First-principles data

HSE06@PBE predicts that In3AlP3As [Cm] (+1.2% biaxial strain in the (010) plane) has a theoretical band gap E_g of 1.39 eV. r2SCAN predicts that Pd5ZnAs [P4/mmm] has a transport spin polarization (negative if minority spins dominate) of 0.00 %, an ω_p,min over all directions of 4.56 eV, a maximum plasma frequency over all directions of 5.50 eV, an electron mean free path–resistivity product λρ_0 of 15.1 10⁻¹⁶ Ω m², a best-axis ρλ product of 11.6 10⁻¹⁶ Ω m² and a resistivity–mean free path product along the least favorable axis of 17.7 10⁻¹⁶ Ω m². r2SCAN gives Ca2Pd3As5 [Ibam] a Drude plasma frequency of 2.74 eV, a root mean square (RMS) electron velocity on the Fermi surface of 3.70 ×10⁵ m/s, a ρ_0 × λ of 26.4 ×10⁻¹⁶ Ω m², a lowest Drude plasma frequency of 1.98 eV, a maximum plasma energy ħω_p of 3.40 eV and a product of resistivity and electron mean free path along the most favourable axis of 18.2 ×10⁻¹⁶ Ω m². r2SCAN+rVV10 gives LuVO4 (100) deposited on cubic HfO2 (111) a work of separation per unit area of 1.28 J/m^2, a d_min (film–substrate) of 2.11 Å and an interfacial dipole of 0.44 eV. r2SCAN predicts that full-Heusler Ba2AuSb has a minimum optical phonon frequency ω_min at the Γ point (imaginary modes negative) of 40.16 cm^-1. r2SCAN+rVV10 with dielectric-dependent hybrid r2SCAN band edges gives the Ge (110)/InGaAs2 (112) [zincblende (110)] interface, coincidence cell 3 (remark: not checked against measurements) a hole barrier from Ge into InGaAs2 of 0.41 eV and an electron barrier from InGaAs2 into Ge of 0.43 eV. r2SCAN gives EuV2Al20 [Fd-3m] a ΔE_f of -0.21 eV/atom. r2SCAN+rVV10 gives Tl2CeCl6 [P2_1/c] a m*_DOS (electrons) of 39 mₑ, a N_c at 300 K of 6.1e+21 cm^-3, an energy of the next conduction band above the lowest one of 0.00 eV, a m_h of 1.7 mₑ, a hole density-of-states effective mass of 2.9 mₑ and an effective density of states in the valence band at 300 K of 1.2e+20 cm^-3.